Ti$_{2}$Cu in Fmmm; r2SCAN+SOC; unit cell volume (Z = 4) 182.4 Å³; volume per atom 15.20 Å³
V$_{3}$Rh$_{2}$Ir in Cmmm; r²SCAN; unit cell volume 326.9 Å³; number of atoms in the cell 24
HfTa$_{3}$In$_{8}$ in I4/mmm; r²SCAN; unit-cell volume 524.2 Å³; number of atoms in the cell 24
HfCo2In in Fm-3m; GGA-PBEsol; cell volume 233.4 Å³; number of atoms in the cell 16
Mo$_{2}$STe$_{3}$ in P3m1; DFT-LDA; volume of the conventional unit cell 267.8 Å³; number of formula units Z 2
Nb$_{4}$V in I4/m; PET-OMat-S (machine-learned potential); unit-cell volume (Z = 2) 173.9 Å³; volume per atom 17.39 Å³
BaCaAl$_{4}$O$_{8}$ in Imm2; r²SCAN; unit cell volume (28 atoms) 367.9 Å³; volume per atom 13.14 Å³
hexagonal La$_{2}$O$_{3}$; WC; volume of the unit cell (Z = 1) 80.47 Å³
PbHgSSe in P3m1; GGA-PBEsol; volume of the unit cell 124.4 Å³; number of formula units Z 1
RbMgAsBr$_{3}$Cl$_{3}$ in P1; BEEF-vdW; volume of the conventional unit cell (Z = 1) 300.4 Å³
rhombohedral LaFeO3 in R-3c; GGA-PBEsol (remark: doubtful); unit cell volume (hexagonal axes, Z = 6) 335.3 Å³
In$_{5}$AlN$_{5}$As in P3m1; GGA-PBEsol; unit cell volume (12 atoms) 194.9 Å³
ZnBe2Te3 in Imm2; r2SCAN+rVV10; cell volume V 290.0 Å³; number of atoms in the cell 12
CdHg$_{4}$SeS$_{4}$ in P1; r²SCAN; unit cell volume 266.8 Å³; number of formula units Z 1
RbPt$_{2}$Se$_{3}$ in R$\bar{3}$m; r2SCAN+rVV10; volume of the unit cell (hexagonal axes) 944.3 Å³; number of atoms in the cell 36; volume per atom 26.23 Å³
CdPbSSe in P-6m2; r2SCAN+rVV10; cell volume 196.1 Å³; number of formula units Z 2
Rb$_{2}$PbCdCl$_{6}$ in Fm$\bar{3}$m; r2SCAN+rVV10; unit cell volume (40 atoms) 1252 Å³; volume per atom 31.30 Å³
CaMg3(CO3)4 in R32; GGA-PBE; unit cell volume (hexagonal axes, Z = 3) 632.4 Å³; volume per atom 10.54 Å³
Ti3NbSi2 in Fmm2; PET-OMat-S (machine-learned potential); unit cell volume 379.9 Å³; number of atoms in the cell 24
MgSiSb$_{2}$ in P3m1; r²SCAN; cell volume 123.3 Å³; number of formula units Z 1
CuO in Pbcm; r2SCAN+U+rVV10; cell volume (Z = 8) 158.7 Å³; volume per atom 9.920 Å³
A15 Cr$_{3}$Ga; rVV10; conventional cell volume (Z = 2) 98.08 Å³; volume per atom 12.26 Å³
Zr$_{4}$SSe$_{7}$ in P3m1; r2SCAN+D3(BJ); volume of the unit cell 302.0 Å³; number of atoms in the cell 12
Ba2MgAu4Al3 in P-4m2; r²SCAN; volume of the conventional unit cell 232.8 Å³; number of formula units Z 1